DFT results

Formula, Symmetry, Functional, Result
rhombohedral F6LiSb, "R-3, No. 148", optB88-vdW, "volume of the unit cell (hexagonal axes, Z = 3) 286.6 Å³; volume per atom 11.94 Å³"
cubic CoF6LiRb2, "Fm-3m, No. 225", r2SCAN+U, cell volume V (Z = 4) 544.8 Å³
AuSbF6, Fm-3m, r2SCAN, cell volume V (32 atoms) 666.6 Å³; volume per atom 20.83 Å³
tetragonal S4SeY5, "I4/m, No. 87", r2SCAN, unit cell volume 433.2 Å³; number of atoms in the cell 20